Simulation summary

With r²SCAN, we obtain for Mg7Ga5 (C2/m) an imaginary dielectric function ε2 (interband only) at 0.5 eV of 202, an imaginary dielectric function ε2 (interband only) at 0.75 eV of 126, an imaginary dielectric function ε2 (interband only) at 1 eV of 93, an imaginary dielectric function ε2 (interband only) at 1.25 eV of 55, an imaginary dielectric function ε2 (interband only) at 1.5 eV of 41 and an imaginary dielectric function ε2 (interband only) at 2 eV of 19.
Calculations on PdC10N2H8I2Cl2 (P-1) with r2SCAN+rVV10 yield an absolute value of the nuclear quadrupole coupling constant of iodine of 1929 MHz, a frequency of the uppermost I NQR line of 578 MHz, a Vzz(Cl) of 17.3 ×10²¹ V/m², a Cl-site field-gradient asymmetry parameter of 0.11, an absolute value of the nuclear quadrupole coupling constant of chlorine of 34.2 MHz and a frequency of the uppermost Cl NQR line of 17.2 MHz.